Compound	Symmetry	System	Theory	Result
Bi$_3$Sb$_2$ScTe$_9$	P3m1	Pb$_\text{Bi}$ (site 3 of 3), 1 in 9	r2SCAN+D3(BJ)	energy of substitution -0.2 eV
NiAl(111) [Pm$\bar{3}$m] on a MoTe$_2$(0001) [P6$_3$/mmc] substrate	-	-	r2SCAN+rVV10	minimum interfacial distance 2.52 Å; interface dipole potential step ΔV 0.11 eV
CCrWZr	P$\bar{6}$m2	-	PET-OMat-S (machine-learned potential)	lowest optical phonon frequency at Γ (imaginary shown as negative) -51.93 cm-1
S$_4$TeZn$_5$	P3m1	-3% uniaxial strain along [1-100]	GGA-PBEsol	lowest optical phonon frequency at Γ (imaginary shown as negative) 21.57 cm-1